Simulation summary

When CuIn5Te8 [P-42m] is calculated with derived from AMSET without the carriers' screening of phonons (r2SCAN's bands fitted to HSE06's, with spin-orbit coupling), and from the phonons' Boltzmann equation (r2SCAN+rVV10), the maximum p-type thermoelectric figure of merit at 600 K (κ_L scaled from 300 K) is 0.273. We ran HSE on CuBe2Cl6 [C2/c] and found that its calculated E_gap is 2.86 eV. When monoclinic Ag4CdSi2Te7 [C2, No. 5] (temperature: 600, bands: hse06, carriers: holes, doping: 19) is calculated with phonons at Γ and the response to a field (r2SCAN), the static relative permittivity supplied to AMSET is 12.4 and the effective polar phonon frequency in energy units is 17 meV. When monoclinic Sr2PdIrO6 [C2/m, No. 12] is calculated with r2SCAN and HSE06, the highest polar LO phonon frequency is 725 cm^-1. When orthorhombic Cs2P2S6 [Immm, No. 71] is calculated with r2SCAN+rVV10, the average net Bader charge per Cs atom is 0.83 e, the average net Bader charge per P atom is 1.73 e and the average net Bader charge per S atom is -0.85 e. When bcc Mo (110) on cubic Si (110) is calculated with r2SCAN+rVV10, the shortest interatomic distance across the interface is 2.42 angstrom and the interfacial dipole energy is -0.147 eV. We ran r²SCAN on tetragonal Co4Ni4Cu [I4/mmm, No. 139] and found that its maximum magnetic moment on an individual atom is 1.97 μ_B, its μ_0M is 1.23 T, its abs((N_↑ − N_↓)/(N_↑ + N_↓)) at E_F is 67 % and its energy by which FM order is favored over the best competing order is 67 meV per magnetic atom. When the point defect V_Ti in orthorhombic BIT [Aea2, No. 41] (under growth conditions most conducive to the defect, on the 4a site at (0, 0, 0.46)) is calculated with r2SCAN with HSE06 band edges (remark: By its imaginary polar vibration the perfect crystal would distort at 0 K, and these numbers are for the undistorted form), the defect formation energy of the +2 charge state for E_F at the valence band edge is 3.27 eV, the defect formation energy of the 0 charge state for E_F at the valence band edge is 4.57 eV and the defect formation energy of the -4 charge state for E_F at the valence band edge is 9.10 eV. We ran r²SCAN on Cs4KSiBiAs2 [P21/m] and found that its calculated minimum vertical gap between the valence and conduction bands is 0.74 eV. When NaTl-type LiGa (110) on chalcopyrite ZnSnSb2 (110) is calculated with r2SCAN+rVV10 (remark: this method failed a lab check: work of separation), the interfacial work of separation is 1.49 J/m2. We ran r²SCAN on monoclinic Ni4Au2Si7 [C2/m, No. 12] and found that its volume per atom is 13.8 Å³ per atom. When orthorhombic Y3Al5 [Pnma, No. 62] is calculated with r²SCAN, the resistivity × MFP, worst axis is 31.2 ×10⁻¹⁶ Ω m². When orthorhombic HgCd3Te4 [Amm2, No. 38] is calculated with r2SCAN+rVV10, the volume per atom is 36.5 Å³ per atom. When the point defect N_O in orthorhombic Ca2VO4Cl [Pbcm, No. 57] (site multiplicity 8, Wyckoff letter e, coordinates 0.46 0.23 0.62) is calculated with r2SCAN with HSE06 band edges, the (0/-1) level relative to the valence band maximum is 1.88 eV and the (0/-1) level's depth below the conduction band minimum is 3.05 eV. We ran r²SCAN on orthorhombic NaSrMg2F7 [Imma, No. 74] and found that its energy separation between the two highest valence bands is 0.00 eV. When antiperovskite Ni3CdN is calculated with r²SCAN, the CIELAB lightness L* is 67, the a* value is 3, the colour coordinate b* is -1 and the CIELAB chroma is 4. When tetragonal Cu15In4 [P4/mmm, No. 123] is calculated with OFR2, the electronic density of states near the Fermi level (within about 0.4 eV) is 0.315 states/eV per atom. When orthorhombic K4IrAgSn9 [Fmm2, No. 42] is calculated with r2SCAN+rVV10, the Debye velocity v_D is 1.11 km s⁻¹, the highest acoustic velocity v_max over all propagation directions is 2.85 km s⁻¹, the lowest elastic wave velocity along any direction is 0.70 km s⁻¹, the characteristic acoustic impedance of the polycrystalline material is 10.4 MRayl and the amorphous limit of the lattice thermal conductivity at 300 K from the Cahill model is 0.22 W/(m K). When rhombohedral Pb5STe4 [R-3m, No. 166] is calculated with MS2, the direction-averaged hole mass m_h (harmonic mean) is 0.108 mₑ. When SnS2 (P-3m1) is measured, the surface ionisation energy is 6.44 eV (single crystal, 300 K, slight surface contamination, possible band bending, XPS). When the (0001) surface of 4H-stannic sulfide (S termination above Sn, from the bulk band edges) is calculated with r2SCAN+rVV10, the VBM depth below vacuum is 6.95 eV. We ran GGA-PBEsol on orthorhombic InGaB2As4 [Amm2, No. 38] and found that its lowest zone-centre optic mode frequency (negative when imaginary) is 40.23 cm^-1. We ran r2SCAN+rVV10 on Cs2PdSeS [Imm2] and found that its V_zz at the S nucleus is -9.81 ×10²¹ V/m², its (V_xx − V_yy)/V_zz at the S site is 0.38, its absolute value of eQV_zz/h at the sulfur nucleus is 16.5 MHz and its highest NQR transition frequency for S is 8.42 MHz. When K3Cu3As2 [R-3m] is calculated with r²SCAN, the high-frequency relative permittivity is 7.05, the lattice contribution to the permittivity ε_latt is 4.27, the refractive index is 2.66, the birefringence Δn is 0.438, the reflectance R (hν < E_g) is 0.205 and the electronic polarizability α_e is 31.2 Å³ per formula unit. We ran r2SCAN+rVV10 on P-3m1 MgCl2(0001) on 6H SiC(10-10), fit 3 and found that its shortest interatomic distance across the interface is 3.39 angstrom and its interfacial dipole energy is -0.0928 eV.